{"compound": "Sc2SiSe", "space_group": "I41/amd", "system": "temperature: 600", "method": "Boltzmann equation in r2SCAN", "mean ratio of phonon line width to phonon frequency at 600 K (DFT-BTE, r2SCAN) [%]": 1.44}